AgN2P (space group I-42d) by LDA -> volume of the unit cell 170.0 Å³, number of formula units Z 4